Calculated properties

formula & space group & method & remark & excess enthalpy over a mechanical mixture of Pm-3m BaInO3 and Pm-3m SrInO3 [meV/atom] \\
\hline
BaSrIn2O6 & Fm-3m & hybrid DFT (HSE06) & doubtful: the cell and its end members may not have kept one structure & 3.555 \\